| compound | symmetry | functional | average sound velocity vm [km/s] | max. P-wave velocity VP over all directions [km/s] | minimum sound velocity over all directions [km/s] | polycrystalline specific acoustic impedance ρv_L [MRayl] | amorphous limit of the lattice thermal conductivity at 300 K from the Cahill model [W/m-K] |
|---|---|---|---|---|---|---|---|
| β-PtO2 | Pnnm | DFT (r2SCAN) | 3.17 | 6.46 | 1.83 | 65.8 | 1.12 |